TiSr2O3F2 in P4/nmm, No. 129 / r2SCAN with HSE06 band edges (remark: only lower bounds) / depth of the n-type pinning level below EC -0.03 eV
ZnHg3S4 in P-43m, No. 215 / r2SCAN+rVV10 with HSE06 band edges / depth of the n-type pinning level below EC -0.59 eV